DFT results

r2SCAN+rVV10 predicts that orthorhombic ordered LaAs0.25P0.75(010) surface (space group No. 65) (top layer La2AsP, then La2P2 and, on the other side, top layer La2P2, then La2AsP) has a surface energy averaged over both terminations of 0.80 J/m2 and a mean tensile surface stress averaged over in-plane directions of 1.1 N/m.